Computed values

Compound, Symmetry, Theory, Result, measured
CaCu5-type LaNi5, P6/mmm, r2SCAN meta-GGA, spin moment of Ni 0.49 μB, -
L21 Ni2MnGa, -, BEEF-vdW, spin moment of Ni 0.40 μB; spin moment of Mn 3.47 μB, "ordered moment 0.24 μB (L2_1, for Ni, extrapolated to 0 K, polarised neutron scattering), ordered moment 2.74 μB (L2_1, for Mn, extrapolated to 0 K, polarised neutron scattering)"